We ran r2SCAN+rVV10 on a film of tetragonal niobium arsenide (001) on orthorhombic AuSn4(001) and found that its shortest nearest-neighbor distance across the interface is 2.79 Å.
When a film of cubic carbon(100) on hexagonal zinc oxide (11-20), coincidence cell 4 is calculated with r2SCAN+rVV10, the shortest nearest-neighbor distance across the interface is 1.24 Å.